Computed values

| crystal | space group | case | theory | remark | result |
|---|---|---|---|---|---|
| Ga₂Te₅ | Cmc2₁ | at 300 K | r2SCAN+rVV10 | - | 50% thermal conductivity accumulation frequency 34 cm-1; 90% thermal conductivity accumulation frequency 87 cm-1 |
| Mo(110) on Sr-ended SrHfO3(101) (orthorhombic perovskite structure) | - | - | r2SCAN+rVV10 | - | interface spacing 2.44 Å |
| BaSbBiO₆ | P312 | - | MS-PBEl | - | CBM effective mass 0.53 m_e |
| Y4C7 | P21/c | Al on C's site, site 4e at 0.3 0.65 0.24, in the growth that favours it most | r2SCAN with HSE06 band edges | - | energy of formation for net charge +1 with the electron chemical potential at the VBM 3.90 eV; energy of formation for net charge 0 with the electron chemical potential at the VBM 3.40 eV; energy of formation for net charge -1 with the electron chemical potential at the VBM 3.74 eV |
| Cu₄Sc₂YGe₂Si₂ | Immm | - | DFT (r2SCAN) | - | stiffness coefficient c11 231 GPa; stiffness coefficient c12 79.0 GPa; stiffness coefficient c13 52.8 GPa; stiffness coefficient c22 219 GPa; stiffness coefficient c23 62.3 GPa; stiffness coefficient c33 235 GPa |
| a-C₆₃Si₃₇ (mass density 2.143 g cm⁻³) | - | - | r2SCAN+rVV10 | a learned potential made the glass | Cahill-Watson-Pohl minimum thermal conductivity at T = 300 K 1.4 W m⁻¹ K⁻¹; high-temperature limit of the Cahill-Pohl minimum thermal conductivity 1.9 W m⁻¹ K⁻¹; speed of sound (longitudinal) 9.14 km s⁻¹; shear wave velocity 5.48 km s⁻¹ |
| Mg14MnSn | Amm2 | - | DFT (r2SCAN) | - | stiffness coefficient c11 81.6 GPa; stiffness coefficient c12 20.4 GPa; stiffness coefficient c13 22.6 GPa; stiffness coefficient c22 80.2 GPa; stiffness coefficient c23 26.5 GPa; stiffness coefficient c33 79.2 GPa |
| orthorhombic GeS | Pnma | - | r2SCAN+rVV10 | - | a-axis thermal pressure coefficient at 300 K 0.85 MPa/K; temperature derivative of thermal pressure in the b direction at 300 K 1.7 MPa/K; ∂P_c/∂T at constant strain at 300 K 0.90 MPa/K |
| Zr4MnIr3 | I4/mmm | - | DFT (r2SCAN) | - | bandwidth of the spin-wave dispersion 162 meV |
| Cr7Al | I4/mmm | - | DFT (r2SCAN) | - | Poisson's ratio (Voigt–Reuss–Hill average) 0.294; longitudinal wave velocity of the polycrystalline aggregate 7.636 km s⁻¹; S-wave velocity of the polycrystalline material 4.128 km s⁻¹; Debye temperature from elastic constants 605.2 K |
| Rh₄Ca₂SbAs₃ | P4̄m2 | - | DFT (r2SCAN) | - | energy width ΔE of the hyperbolic window 0.00 eV; interband ε_2 averaged over 800–2500 nm 36 |
| HgGa2Se2 | R-3m | - | GW (G₀W₀@r2SCAN) | - | calculated energy band gap 2.2 eV |
| Hf₃SSe₃Te₂ | Cm | -2.25% uniaxial strain along [010], other dimensions held | DFT (LDA) | - | electronic DOS in a window of about ±0.2 eV centered on the Fermi energy 0.141 states/eV per atom |
| NpBi₂Rb₃Se₆ | C2/m | - | r2SCAN+rVV10 | - | average volume per atom 32 Å³ per atom |
| Ir2MnGa | P4/mmm | - | DFT (r2SCAN) | - | Fermi-level DOS projected onto Ir 5d orbitals (per eV per Ir atom) 0.44; Fermi-level DOS projected onto Mn 3d orbitals (per eV per Mn atom) 0.45; Fermi-level DOS projected onto Ga 4s orbitals (per eV per Ga atom) 0.033; Fermi-level DOS projected onto Ga 4p orbitals (per eV per Ga atom) 0.065 |
| ordered Mg₀.₆Hg₀.₄Se | I4̄m2 | - | r2SCAN+rVV10 and r2SCAN | - | largest longitudinal piezoelectric stress constant 0.36 C/m2; maximum longitudinal piezoelectric coefficient d_33* 8.0 pC/N; largest shear piezoelectric strain coefficient 14.2 pC/N; magnitude of the hydrostatic piezoelectric coefficient d_h 0.0 pC/N; largest longitudinal open-circuit electric field per unit uniaxial stress 75.6 mV m/N; maximum k_t² 1.5 % |
| Ni₄VZr₂As₄ | Pm | - | DFT (r2SCAN) | - | Fermi-level DOS projected onto Zr 4d orbitals (per eV per Zr atom) 0.36; Fermi-level DOS projected onto V 3d orbitals (per eV per V atom) 1.03; Fermi-level DOS projected onto Ni 3d orbitals (per eV per Ni atom) 0.36; Fermi-level DOS projected onto As 4s orbitals (per eV per As atom) 0.010; Fermi-level DOS projected onto As 4p orbitals (per eV per As atom) 0.13 |
| Ta₂Sr₂O₅N | P4/mmm | - | DFT (r2SCAN) | - | ρλ figure of merit along the worst transport axis 21.7 ×10⁻¹⁶ Ω m² |
| Cu8Se | I4/mmm | (100) surface, 3.9 Å film | hybrid DFT (HSE06) | doubtful: the cells may differ in a second way, such as a distortion that only some of them made, so their differences needn't come from the stated change | WF 3.8 eV |
| GaBiSeO₆ | P312 | - | DFT (PBEsol) | - | static k value 28 |
| Al₈Ni₄La | I4/mmm | - | DFT (r2SCAN) | - | Fermi-level DOS projected onto La 5d orbitals (per eV per La atom) 0.55; Fermi-level DOS projected onto La 4f orbitals (per eV per La atom) 0.076; Fermi-level DOS projected onto Ni 3d orbitals (per eV per Ni atom) 0.50; Fermi-level DOS projected onto Al 3p orbitals (per eV per Al atom) 0.20 |
| Co2RhIr9 | P4/mmm | - | DFT (r2SCAN) | - | DOS(E_F) 0.91 per eV per atom |
| MoWLa₂C₃ | Cm | - | DFT (r2SCAN) | - | optical dielectric constant (real part, 633 nm) -0.59; Im(ε) at 633 nm 14 |
| BaPtGa6 | P4/mmm | - | DFT (r2SCAN) | - | plasma frequency ω_p 4.88 eV; rms band velocity at the Fermi level 8.21 ×10⁵ m/s; ρλ 17.6 ×10⁻¹⁶ Ω m²; minimum plasma frequency 3.08 eV; largest principal plasma frequency 5.57 eV; ρλ along the most favorable axis 13.7 ×10⁻¹⁶ Ω m² |
| CoFeB₂ | Imm2 | - | MACE-MPA-0 (machine-learned potential) | - | lowest optical-branch frequency at the BZ center (negative for an imaginary mode) 219.3 cm-1 |
| VSe₂ | R3̄m | - | vdW-DF2 | - | electronic DOS in a window of about ±0.4 eV centered on the Fermi energy 0.819 states/eV per atom; spin polarization near E_F 69.94 %; max. atomic spin moment m_s 1.196 μB |
| AgSe | C2/m | - | hybrid DFT (HSE06) | - | calculated energy band gap 0.0 eV |
| Pb₃SrI₈ | R3̄m | - | hybrid DFT (HSE06) | - | calculated E_g (monolayer) 3.50 eV |
| ULi₄O₅ | I4/m | Nb on the U site (NbU) | r2SCAN with HSE06 band edges | - | (0/1-) defect level above the top of the valence band 1.15 eV; (0/1-) defect level below the bottom of the conduction band 2.88 eV |
| CsSmO2 | P63/mmc | at 600 K | DFT (r2SCAN) | - | 50% thermal conductivity accumulation frequency 69 cm-1; 90% thermal conductivity accumulation frequency 148 cm-1 |
| SrMg2N2 | P-3m1 | +1.5% uniaxial strain along [1-100], other dimensions held | MN12-SX | - | calculated minimum direct band gap 3.016 eV |
| SnLa₆Mg | P4/mmm | - | OFR2 | - | average volume per atom 32 Å³ per atom |